Computed values

formula & space group & functional & conventional cell volume [Å³] & number of atoms in the cell \\
\hline
cubic WNi3 intermetallic & #221 & r2SCAN meta-GGA & 47.11 & 4 \\